Y(NH3)(BH4)3 (space group Cmc21), holes
functional: r2SCAN + spin-orbit coupling
highest power factor over relaxation time (300 K): 12 ×10¹⁰ W/(m K² s)
highest power factor over relaxation time (900 K): 27 ×10¹⁰ W/(m K² s)

AgRhP2O8 (space group No. 12), +3% biaxial strain in the (001) plane, other dimensions held
functional: PBEsol+DMFT
largest lasting moment of a d shell in the paramagnet: 0.064 μB
largest instantaneous moment of a d shell: 1.088 μB
mass enhancement of the quasiparticles: 1.024

In8Pd2Ni3 (space group No. 65)
functional: r²SCAN
formation energy: -0.30 eV per atom

PdIr3 (space group No. 139)
functional: r²SCAN
states at the Fermi level per eV per atom of its element (Ir 5d): 1.15
states at the Fermi level per eV per atom of its element (Pd 4d): 0.92

PdMnO4 (space group No. 12)
functional: r2SCAN+U+rVV10 shifted to the HSE06 gap
refractive index at long wavelengths: 2.71
electronic permittivity: 7.32
refractive index at 589 nm: 2.92
birefringence at long wavelengths: 0.646
birefringence at 589 nm: 0.759
Abbe number: 10

Y2C2Te (space group No. 15)
functional: r²SCAN
formation energy: -0.92 eV per atom

Ba4Cu2O7 (space group P21/c)
functional: r²SCAN
electronic permittivity: 6.26
ionic permittivity: 9.16
refractive index: 2.50
birefringence: 0.076
reflectance below the gap: 0.184
electronic polarisability: 31.7 Å³ per formula unit

Al6Ga12Mg (space group No. 148)
functional: r²SCAN
interband ε2 (3 eV): 4.8
interband ε2 (5 eV): 0.98

zircon-type ScPO4 (space group I41/amd)
functional: revPBE+D3
formation energy: -2.86 eV per atom

Ag3N5O6(110) surface (space group No. 36), O-terminated, with O, N (out of AgNO), AgO (out of AgNO) and AgNO2 beneath
functional: r²SCAN
surface energy: 0.28 J/m²

AuCo2Zr2 (space group No. 127)
functional: r²SCAN
mean interband ε2 from 800 to 2500 nm: 33

La4SrSe5 (space group No. 12)
functional: r2SCAN+rVV10
permittivity at 633 nm (ε1): 0.32
permittivity at 633 nm (ε2): 2.5

ordered Mg0.5Zn0.5Se (space group No. 33), substitutional lithium impurity at the magnesium site, in the growth that favours it most
functional: r2SCAN+rVV10 with HSE06 band edges
remark: further charges may be stable
formation energy with Fermi level in mid gap: 0.00 eV

HgCu2GeSe3S (space group No. 8)
functional: HSE06
volume: 22.6 Å³ per atom

In5HfMg4 (space group No. 123)
functional: r²SCAN
permittivity at 633 nm (ε1): -19
permittivity at 633 nm (ε2): 25

Pt6SiSb (space group No. 123)
functional: PBEsol
formation energy: -0.24 eV per atom

Cu2HfCl6 (space group C2/c)
functional: r2SCAN+rVV10
computed least direct gap: 2.06 eV
computed band gap with spin-orbit coupling: 1.90 eV

Fm-3m CaF2(111) on C2/m Gd3BiO3(20-1), fit 2
functional: r2SCAN+rVV10
work of separation: 1.22 J/m²
shortest distance across: 2.28 Å
interface dipole: -2.89 eV

CuTaTi2 (space group No. 123)
functional: r²SCAN
permittivity at 633 nm (ε1): -9.5
permittivity at 633 nm (ε2): 21

TaLaBa2O6 (space group No. 12), -3% biaxial strain in the (001) plane, other dimensions held
functional: MN12-SX
computed band gap: 5.24 eV

BeGeN2, thin film exposing the (110) face, about 7 Å thick (on the ordered crystal's own axes), with Mg for the outermost Be
functional: rVV10
computed smallest direct gap: 1.259 eV

CdSnP2(100) [I-42d] with a CuAlTe2(001) [I-42d] overlayer, fit 2
functional: HSE06
remark: not checked against measurements
valence offset (film less substrate): 0.78 eV
conduction offset (film less substrate): 1.68 eV

Al3Ni2Eu2 (space group No. 12)
functional: r²SCAN
plasma frequency: 3.52 eV
rms Fermi velocity: 3.51 ×10⁵ m/s
resistivity times mean free path: 15.9 ×10⁻¹⁶ Ω m²
lowest plasma frequency: 2.90 eV
highest plasma frequency: 4.45 eV
resistivity times mean free path along best axis: 10.9 ×10⁻¹⁶ Ω m²

YScMgIn (space group F-43m)
functional: r²SCAN
electrons per atom (filled shells, Y 4d): 2.5
band centre from the Fermi level (filled shells, Y 4d): -1.65 eV
electrons per atom (filled shells, Sc 3d): 1.8
band centre from the Fermi level (filled shells, Sc 3d): -1.17 eV
electrons per atom (filled shells, In 5s): 1.2
band centre from the Fermi level (filled shells, In 5s): -5.97 eV

Fe2CaO4 (space group No. 62), at 300 K
functional: r2SCAN+U
lattice thermal conductivity: 7.4 W/(m K)
isotopically pure lattice thermal conductivity: 7.4 W/(m K)
lattice thermal conductivity in 100 nm grains: 5.5 W/(m K)
lattice thermal diffusivity: 2.4 mm²/s
isochoric heat capacity: 3.06 MJ/(m³ K)
heat capacity weighted anharmonic linewidth percent of frequency: 2.2

palmierite-type V2Sr3O8, mobile electrons
functional: r2SCAN + spin-orbit coupling
highest power factor over relaxation time (300 K): 14 ×10¹⁰ W/(m K² s)
highest power factor over relaxation time (600 K): 20 ×10¹⁰ W/(m K² s)
highest power factor over relaxation time (900 K): 20 ×10¹⁰ W/(m K² s)

Cu2Be2GeO5 (space group R-3m)
functional: r²SCAN
formation energy: -1.52 eV per atom

CuBC4N4 (space group No. 215), -2.4% biaxial strain in the (001) plane, other dimensions held
functional: r²SCAN
energy relative to the unstrained cell: 8.359 meV/atom
mean in-plane stress, positive in tension: -3.784 GPa

Ag2Zn3F8 (space group C2/m), Al on Zn's site, site 2a at 0 0 0, in the growth that favours it most
functional: r2SCAN with HSE06 band edges
formation energy with Fermi level in mid gap: 0.64 eV

C9H13FN6O3 (space group No. 2)
functional: r2SCAN+rVV10
mean Bader basin volume (C): 7.5 Å³
mean Bader basin volume (H): 3.9 Å³
mean Bader basin volume (O): 17.5 Å³
mean Bader basin volume (N): 14.8 Å³
mean Bader basin volume (F): 15.7 Å³

KAsF6 (space group R-3m), Ge on As's site
functional: r2SCAN with HSE06 band edges
remark: further charges may be stable
emission width at 300 K (electron capture at charge 0): 1.02 eV

ordered Cd0.25Zn0.75Te (space group No. 215)
functional: HSE06 + spin-orbit coupling
undoped Seebeck coefficient (900 K): -573 μV/K